First-principles data

Compound & Case & Theory & Binding energy per unit area between the two layers [J/m^2] \\
\hline
GaS (gallium(II) sulfide) & 2D form, 2L, θ = 180°, S atop Ga & PET-OMAD-S+D3(BJ) (machine-learned potential) & 0.426 \\
GeSe$_2$ (germanium diselenide) & 2D form, bilayer, parallel stacking, Se over Se & PBE+D3(BJ) & 0.238 \\
BiSbSe$_2$Te & 2D form, 2L, θ = 180°, Se atop Te & PET-MAD-S 1.6+D3(BJ) (machine-learned potential) & 0.335 \\
InSe (indium monoselenide) & 2D form, two stacked monolayers, same orientation, selenium over hollow sites & PET-OMat-S+D3(BJ) (machine-learned potential) & 0.301 \\